DFT results

| crystal | symmetry | case | functional | remark | energy relative to the R3m order with 33% unlike pairs [meV/atom] |
|---|---|---|---|---|---|
| KBiSSe | R3m | R3m order with 50% unlike pairs | r2SCAN-L | doubtful: it includes the strain energy of another functional's geometry | 0.655 |